WSiO₄ [F4̄3m, no. 216]
functional: DFT (LDA)
unit cell volume (24 atoms): 519.1 Å³
volume per atom: 21.63 Å³